Calculated properties

CdAcAsSe in I-4m2 | r²SCAN+rVV10 | unit cell volume (16 atoms): 456.0 Å³ | volume per atom: 28.50 Å³
NaHSe in R3m | r2SCAN | unit cell volume (hexagonal axes): 174.2 Å³ | number of atoms in the cell: 9
AlAuTe2 in P3m1 | PBEsol | unit cell volume (4 atoms): 120.9 Å³
AlAg in P4/mmm | r2SCAN | unit cell volume: 132.8 Å³ | number of formula units Z: 4
PtAuMoTa in Pmmm | SCAN+rVV10 | unit cell volume (4 atoms): 62.41 Å³ | volume per atom: 15.60 Å³
Mn2GdSr3O8 in Amm2 | r2SCAN | unit cell volume: 359.5 Å³ | number of formula units Z: 2 | volume per atom: 12.84 Å³
AlGaZn2 in C2/m | HISS | unit cell volume: 127.1 Å³ | number of formula units Z: 2
RuAl2 in Fddd | PBEsol | unit cell volume: 328.9 Å³ | number of atoms in the cell: 24 | volume per atom: 13.71 Å³